DFT results

1. triclinic lutetium digermanate [No. 2], Lu vacancy defect ($\mathrm{Vac_{Lu}}$), Wyckoff site 2i, x = 0.23, y = 0.45, z = 0.24: HSE06 hybrid DFT (remark: further charges may be stable) acceptor ionization energy (0/−1) 1.59 eV, charge-state transition level (0/−1) under the CBM 3.71 eV, charge-state transition level (−1/−2) referenced to the VBM 1.74 eV, charge-state transition level (−1/−2) under the CBM 3.56 eV, charge-state transition level (−2/−3) referenced to the VBM 2.02 eV, charge-state transition level (−2/−3) under the CBM 3.28 eV
2. hexagonal SnAgCa [No. 187]: r2SCAN meta-GGA DOS at the Fermi level 0.23 per eV per atom
3. monoclinic Cr$_{16}$Hf$_{15}$Si$_{16}$ [No. 8], spin-restricted: r2SCAN meta-GGA D$_{calc}$ 9.22 g/cm3, cohesive energy of the solid 5.27 eV atom⁻¹, density of states at the Fermi level 0.449 per eV per atom
4. monoclinic Y$_{6}$SbS$_{5}$ [No. 12]: r2SCAN meta-GGA wavelength of the reflectance dip 490 nm, R at the reflectance dip 13 %
5. T-yttrium orthoniobate, substitutional Cl impurity at the O site ($\mathrm{Cl_{O}}$): r²SCAN with HSE06 band edges emission FWHM at room temperature for hole capture in charge state 0 0.63 eV
6. Pd8AgSb2 [Immm]: r2SCAN meta-GGA density of states at the Fermi level with spin-orbit coupling 0.31 per eV per atom
7. trigonal PdCr$_{2}$Te$_{6}$ [No. 162], P = 2 GPa: PBEsol+DMFT largest persistent d-electron local moment in the paramagnet 2.997 μB, largest instantaneous d-electron local moment 3.281 μB
8. monoclinic AgGeSeS$_{2}$ [No. 12], +3% biaxial strain parallel to (001): r²SCAN+D3(BJ) softest optical mode frequency at q = 0 (negative if unstable) 28.11 cm⁻¹
9. trigonal Mg$_{3}$Sc$_{9}$O$_{2}$ [No. 164]: r2SCAN meta-GGA enthalpy of formation -0.92 eV atom⁻¹
10. monoclinic AlCo$_{3}$WTi$_{2}$Ge$_{2}$ [No. 6]: HSE06 hybrid DFT computed band-gap energy 0.00 eV
11. orthorhombic Ti$_{5}$As$_{2}$S [No. 55]: r2SCAN meta-GGA C$_{11}$ 187 GPa, C$_{12}$ 119 GPa, C$_{13}$ 108 GPa, C$_{22}$ 201 GPa, C$_{23}$ 118 GPa, C$_{33}$ 240 GPa
12. monoclinic Ba$_{2}$N$_{2}$F [No. 15], at T = 300 K: r2SCAN meta-GGA median group velocity of heat-carrying phonons along the direction of lowest thermal conductivity 1.1 km/s, median relaxation time of heat-carrying phonons along the lowest-κ direction 8.4 ps
13. rhombohedral Rh$_{3}$Ba$_{2}$Ge [No. 166]: r2SCAN meta-GGA Ge 4p orbital occupancy per atom 3.1, normalized first moment of the occupied Ge 4p projected density of states about E$_{F}$ -2.97 eV
14. hexagonal-diamond Ge [P63/mmc], +4.5% biaxial strain in the (11-20) plane, other dimensions held: GFN1-xTB (tight binding) E(ε) − E(0) 43.00 meV/atom, average in-plane stress (tensile positive) 5.449 GPa
15. orthorhombic LiAuCm$_{4}$O$_{8}$ [No. 65]: r²SCAN shifted to the HSE06 gap direct-transition absorption onset at α = 1 × 10⁴ cm⁻¹ 3.21 eV, computed onset energy in excess of the band gap E$_{g}$ 0.54 eV, direct-transition absorption onset at α = 10 × 10⁴ cm⁻¹ 5.26 eV, 589 nm absorption coefficient due to k-conserving transitions 0.00 per μm, ideal solar cell efficiency for a 0.5 μm thick absorber with direct absorption only 1.5 %
16. RbIn2MoF8 [C2/m]: HSE06 hybrid DFT computed direct gap E$_{g}$^dir 2.53 eV
17. orthorhombic Ga$_{4}$Cu$_{3}$Zr$_{2}$ [No. 64]: r2SCAN meta-GGA Drude plasma frequency 3.59 eV, rms band velocity at the Fermi level 4.88 ×10⁵ m/s, figure of merit ρ$_{0λ}$ 19.8 ×10⁻¹⁶ Ω m², lowest plasma frequency ω$_{p}$ 3.00 eV, largest principal value of ω$_{p}$ 4.23 eV, ρ × λ (best axis) 14.5 ×10⁻¹⁶ Ω m²
18. monoclinic CZSiS [No. 7], substitutional Co impurity at the Zn site ($\mathrm{Co_{Zn}}$): r²SCAN with HSE06 band edges (remark: Its formation energy is below zero at every Fermi level, so either the crystal takes up this defect in bulk, or a competing phase that would limit it isn't listed) number of unpaired spins in charge state 0 3, number of unpaired spins in charge state -1 2
19. Sc5BSe4 [I4/m], (101) surface, ending in Sc over Se and, on the other side, ending in Se over Sc: r2SCAN meta-GGA surface energy averaged over both terminations 1.07 J m-2, mean surface stress (f$_{xx}$ + f$_{yy}$)/2 (tension positive) 0.9 N/m
20. Co2Ni8Zn [C2/m]: HSE06 hybrid DFT computed band-gap energy 0.00 eV
21. HfMnGa2 [Pnma]: r2SCAN meta-GGA Hf 5d orbital occupancy per atom 3.1, normalized first moment of the occupied Hf 5d projected density of states about E$_{F}$ -2.23 eV, Mn 3d orbital occupancy per atom 5.7, normalized first moment of the occupied Mn 3d projected density of states about E$_{F}$ -2.67 eV, Ga 4s orbital occupancy per atom 1.1, normalized first moment of the occupied Ga 4s projected density of states about E$_{F}$ -6.80 eV
22. triclinic C$_{20}$H$_{14}$F$_{2}$O$_{3}$ [No. 2]: r²SCAN + spin-orbit coupling spin-splitting energy ΔE (VB) 0.00 meV, VB spin-splitting coefficient α 0.00 eV Å, conduction-band spin splitting Δ$_{c}$ 0.00 meV, coefficient α of the linear-in-k spin splitting in the conduction band 0.00 eV Å
23. orthorhombic Pd$_{5}$ZrSc$_{2}$ [No. 55]: r2SCAN meta-GGA imaginary part of the interband dielectric function at 3 eV 13, imaginary part of the interband dielectric function at 5 eV 12
24. cubic Al$_{2}$Ta$_{3}$C [No. 213], Si in dilute solid solution: r2SCAN meta-GGA (remark: it replaces Al; with a chemical potential of -0.42 eV for the replaced atom) E$_{sol}$ relative to the pure solute element -0.01 eV
25. orthorhombic Pb$_{3}$BaS$_{4}$ [No. 65]: MN15 computed band-gap energy 2.71 eV
26. monoclinic AuY$_{6}$Se$_{2}$S$_{3}$ [No. 12]: r2SCAN meta-GGA Drude plasma frequency 2.37 eV, rms band velocity at the Fermi level 3.60 ×10⁵ m/s, figure of merit ρ$_{0λ}$ 34.2 ×10⁻¹⁶ Ω m², lowest plasma frequency ω$_{p}$ 2.05 eV, largest principal value of ω$_{p}$ 2.59 eV, ρ × λ (best axis) 28.1 ×10⁻¹⁶ Ω m²
27. tetragonal Ga$_{2}$Mn$_{2}$La [No. 139]: r2SCAN meta-GGA (remark: not the ground state) softest optical mode frequency at q = 0 (negative if unstable) 109.4 cm⁻¹
28. Zr6IrPd [I4/mmm]: PET-OMat-S (machine-learned potential) atomic volume 20.6 Å³ per atom
29. YMg (111)/Mg$_{4}$Ta$_{2}$O$_{9}$ (0001) Schottky contact: r²SCAN+rVV10 with HSE06 band edges (remark: this method failed a lab check: a barrier's change between two metals on one substrate) E$_{c}$ − E$_{F}$ at the interface 0.65 eV, E$_{F}$ − E$_{v}$ at the interface 5.24 eV
30. monoclinic C$_{6}$H$_{8}$CoO$_{4}$ [No. 13]: r²SCAN+rVV10 enthalpy of formation -0.56 eV atom⁻¹
31. trigonal RhLaTeO$_{6}$ [No. 163], positive charge carriers (holes): HSE06 + spin-orbit coupling (remark: The holes are so heavy that they may hop rather than move in bands, which the calculation assumes) peak thermoelectric power factor per relaxation time at room temperature 11 ×10¹⁰ W/(m K² s), peak thermoelectric power factor per relaxation time at 600 K 12 ×10¹⁰ W/(m K² s), peak thermoelectric power factor per relaxation time at 900 K 13 ×10¹⁰ W/(m K² s)
32. monoclinic AuTlCl$_{3}$ [No. 12]: r²SCAN+rVV10 m*$_{h}$ (21° off [10$\bar{1}$]) 0.57 m₀, effective hole mass parallel to b 2.2 m₀, m*$_{h}$ (7° off [101]) 3.2 m₀